Calculated properties

At the DFT-r2SCAN level, Cu2SiO3 (Cmc21, #36) shows a bulk modulus of 67 GPa. According to DFT-r2SCAN, AuYBaS3 (Cmcm, #63) has a gap slope with pressure of -35.3 meV/GPa, a calculated gap slope with log volume of 1.99 eV, a calculated least direct gap slope with log volume of 0.99 eV and a hydrostatic bulk modulus of 56.4 GPa.